DFT results

Crystal & Space group & Theory & Volume of the unit cell [Å³] & Number of formula units Z \\
\hline
Cd3Hg2S3Te2 & I-4m2 & r²SCAN & 586.4 & 2 \\